According to r²SCAN, a (201)-oriented surface of Rb₂PdH₄ in P4₂/mnm (H termination above a half layer of Rb, H and Pd) has a perpendicular relaxation of the outermost hydrogen atoms away from the slab's central plane of -0.15 angstrom.
At the r²SCAN level, SrCaPd in P2₁/c shows a heat of formation of -0.48 eV/atom.